First-principles data

BiSbSe4 (space group P-1) / r2SCAN+rVV10 / unit-cell volume 662.4 Å³ / number of atoms in the cell 24